Calculated properties

compound, space group, theory, remark, r2SCAN activation energy for dissociation of adsorbed N₂ [eV], N₂ dissociation barrier starting from the gas-phase molecule at the r2SCAN level [eV], "E_ads(dissociated N₂, adjacent fragments, r2SCAN) [eV]", r2SCAN transition-state energy for N₂ dissociation [eV]
Fe₃GaAl₂(110), "P4/mmm, No. 123", r²SCAN, "on (110), next to Al and Fe", 1.41, 1.09, -2.23, 1.091